When Pt9MnK2Si5 [#5] is calculated with DFT (r2SCAN), the conventional cell volume is 636.5 Å³ and the number of formula units Z is 2.